DFT results

crystal; space group; functional; result
SrTiO3; P4mm; PBEsol; "cell volume V 59.19 Å³; number of formula units Z 1; volume per atom 11.84 Å³"
MnCo4Al3; R-3m; PBEsol; cell volume (hexagonal axes, Z = 3) 268.8 Å³
Co2Ga2Se5; P-3m1; r2SCAN+rVV10; "unit cell volume (Z = 1) 184.1 Å³; volume per atom 20.46 Å³"
Ag3VO4; C2/c; r2SCAN+rVV10; "conventional cell volume (Z = 4) 450.6 Å³; volume per atom 14.08 Å³"